Q: What does r2SCAN+rVV10 with HSE06 band edges give for F-43m TiPtSn(110) on C2/m SrBi2O4(100)?
A: The band offset VBM(TiPtSn) − VBM(SrBi2O4) is 2.74 eV and the band offset CBM(TiPtSn) − CBM(SrBi2O4) is 0.417 eV.

Q: What does r2SCAN+rVV10 with HSE06 band edges give for the Sb2S3 (100) [Pnma]/Bi2S3 (100) [Pnma] heterojunction?
A: The band offset VBM(Sb2S3) − VBM(Bi2S3) is 0.324 eV.

Q: What does r2SCAN+rVV10 with HSE06 band edges give for the CrN (100) [Fm-3m]/KMgH3 (110) [Pm-3m] heterojunction?
A: The band offset VBM(CrN) − VBM(KMgH3) is 1.68 eV and the band offset CBM(CrN) − CBM(KMgH3) is -0.31 eV.

Experimentally, the interface of Ge with ZnTe has a valence band offset of 0.95 eV (Ge's edge is the higher) and a conduction band offset of 0.64 eV (in size, amorphous Ge on cleaved ZnTe, photoemission).
Q: What does r2SCAN+rVV10 with HSE06 band edges give for the Ge (100) [Fd-3m]/ZnTe (100) [F-43m] heterojunction?
A: The band offset VBM(Ge) − VBM(ZnTe) is 1.15 eV and the band offset CBM(Ge) − CBM(ZnTe) is -0.21 eV.

Task: estimate the r2SCAN+rVV10 with HSE06 band edges result for the Y3TaO7 (110) [C2221]/Cu2MgSiS4 (010) [Pmn21] heterojunction.
Answer: band offset VBM(Y3TaO7) − VBM(Cu2MgSiS4) -2.72 eV and band offset CBM(Y3TaO7) − CBM(Cu2MgSiS4) -0.76 eV

Task: estimate the r2SCAN+rVV10 with HSE06 band edges result for the PdS2 (001) [Pbca]/InGaP2 (001) [P-4m2] [zincblende (100)] heterojunction.
Answer: band offset VBM(PdS2) − VBM(InGaP2) -0.31 eV and band offset CBM(PdS2) − CBM(InGaP2) -1.18 eV

Q: What does r2SCAN+rVV10 with HSE06 band edges give for the HfO2 (110) [Fm-3m]/AlInAs2 (100) [P-4m2] [zincblende (110)] heterojunction?
A: The band offset VBM(HfO2) − VBM(AlInAs2) is -3.79 eV and the band offset CBM(HfO2) − CBM(AlInAs2) is 0.25 eV.

Q: What does r2SCAN+rVV10 with HSE06 band edges give for the Sr3GeO (010) [Pnma]/ZrGeO4 (001) [I41/a] heterojunction?
A: The band offset VBM(Sr3GeO) − VBM(ZrGeO4) is 4.98 eV and the band offset CBM(Sr3GeO) − CBM(ZrGeO4) is -0.18 eV.

Task: estimate the r2SCAN+rVV10 with HSE06 band edges result for the MgO (100) [Fm-3m]/CdTe (100) [F-43m] heterojunction.
Answer: band offset VBM(MgO) − VBM(CdTe) -2.10 eV and band offset CBM(MgO) − CBM(CdTe) 3.30 eV

Q: What does r2SCAN+rVV10 with HSE06 band edges give for the TiS2 (0001) [P-3m1]/BAs (111)B [F-43m] heterojunction?
A: The band offset VBM(TiS2) − VBM(BAs) is 0.11 eV and the band offset CBM(TiS2) − CBM(BAs) is -1.03 eV.

Q: What does r2SCAN+rVV10 with HSE06 band edges give for the SiC (110) [F-43m]/BAs (110) [F-43m] heterojunction?
A: The band offset VBM(SiC) − VBM(BAs) is -0.89 eV and the band offset CBM(SiC) − CBM(BAs) is -0.42 eV.

Q: What does r2SCAN+rVV10 with HSE06 band edges give for F-43m CdTe(100) on R-3m AgScO2(01-12)?
A: The band offset VBM(CdTe) − VBM(AgScO2) is 1.48 eV and the band offset CBM(CdTe) − CBM(AgScO2) is -0.75 eV.

Q: What does r2SCAN+rVV10 with HSE06 band edges give for the La2SiO5 (100) [P21/c]/In2O3 (100) [Ia-3] heterojunction?
A: The band offset VBM(La2SiO5) − VBM(In2O3) is 0.139 eV and the band offset CBM(La2SiO5) − CBM(In2O3) is 3.78 eV.

Task: estimate the r2SCAN+rVV10 with HSE06 band edges result for the Al4CO4 (010) [Cmc21]/PtF4 (010) [Fdd2] heterojunction.
Answer: band offset VBM(Al4CO4) − VBM(PtF4) -0.180 eV and band offset CBM(Al4CO4) − CBM(PtF4) 1.73 eV

Task: estimate the r2SCAN+rVV10 with HSE06 band edges result for the CaPdF6 (01-12) [R-3]/Sb2Te2Se (0001) [R-3m] heterojunction.
Answer: band offset VBM(CaPdF6) − VBM(Sb2Te2Se) -4.03 eV and band offset CBM(CaPdF6) − CBM(Sb2Te2Se) 0.200 eV

Task: estimate the r2SCAN+rVV10 with HSE06 band edges result for the Sc2O3 (100) [Ia-3]/K2SnCl6 (100) [Fm-3m] heterojunction.
Answer: band offset VBM(Sc2O3) − VBM(K2SnCl6) 1.38 eV and band offset CBM(Sc2O3) − CBM(K2SnCl6) 3.37 eV